Computed values

When C₁₀H₉BrClNO₂ (P2₁) is calculated with rVV10, the cell volume is 502.6 Å³ and the number of atoms in the cell is 48.